With DFT-HSE06, we obtain for C at the P position complexed with Si at the In position in ZB indium(III) phosphide a pairing energy (Fermi energy at the valence band edge, isolated defects minus complex) of 0.54 eV, a pairing energy (Fermi energy at mid-gap, isolated defects minus complex) of 0.54 eV, a pairing energy (Fermi energy at the conduction band edge, isolated defects minus complex) of 0.54 eV and a pairing energy (neutral pair from neutral constituents, isolated defects minus complex) of 1.89 eV.